Calculated properties

Crystal; Space group; Case; Method; Result
monoclinic Sb2XeF12; P2_1; -; r²SCAN+rVV10; average volume per atom 16.4 Å^3/atom
ScNiP; Pnma; (100) surface, no spin; r²SCAN; surface energy 2.00 J m⁻²
Ag2PbGeCl6; R3; -; HSE; lowest zone-center optical phonon frequency (negative if imaginary) 21.56 cm-1
Cu2Se3; Fdd2; -; r²SCAN; "ε2^inter(3 eV) 11; ε2^inter(5 eV) 5.7"